Q: What does r²SCAN give for Sr2BN2(N3) [P4/mmm]?
A: The total spin moment is 0.00 μB per formula unit.

Q: What does r²SCAN give for Fe5Al8 [I-43m]?
A: The total spin moment is 0.00 μB per formula unit.

Q: What does PBE+U give for RbNi$_2$F$_5$ [Imma] (remark: another spin order may be lower)?
A: The total spin moment is 4.0 μB per formula unit.

Task: estimate the r²SCAN result for ScZrN2 [P4/mmm].
Answer: total spin moment 0.00 μB per formula unit

Q: What does r2SCAN+rVV10 give for ThBiPo [P4/nmm]?
A: The total spin moment is 0.00 μB per formula unit.

Q: What does r2SCAN+U give for K$_2$ZnMnF$_6$ [Fm$\bar{3}$m]?
A: The total spin moment is 0.00 μB per formula unit.

Q: What does r²SCAN give for CrAlSi [I4mm] (remark: the magnetic order is undecided)?
A: The total spin moment is 0.00 μB per formula unit.

Q: What does GGA-PBEsol give for Zr$_2$TiN [Immm]?
A: The total spin moment is 0.00 μB per formula unit.

Q: What does r²SCAN give for CeCoGe3 [I4mm]?
A: The total spin moment is 0.00 μB per formula unit.

Q: What does r2SCAN0 give for TlSrScF6 [F-43m]?
A: The total spin moment is 0.00 μB per formula unit.

Task: estimate the r2SCAN+rVV10 result for Cr$_2$Mn$_2$Ge$_2$N [I$\bar{4}$m2].
Answer: total spin moment 0.00 μB per formula unit

Task: estimate the B3LYP result for Ni3TeO6 [R3] (remark: other calculations of this phase find no net moment).
Answer: total spin moment 2.0 μB per formula unit

Task: estimate the r2SCAN+rVV10 result for RbAu [Fm-3m].
Answer: total spin moment 0.00 μB per formula unit

Task: estimate the r2SCAN+rVV10 result for Cs3Au3P2 [Cmce].
Answer: total spin moment 0.00 μB per formula unit

Task: estimate the r2SCAN+U result for Ni$_2$Mn$_3$O$_8$ [Pmn2$_1$].
Answer: total spin moment 5.00 μB per formula unit

Task: estimate the r²SCAN result for Hf$_2$CdN [P6$_3$/mmc].
Answer: total spin moment 0.00 μB per formula unit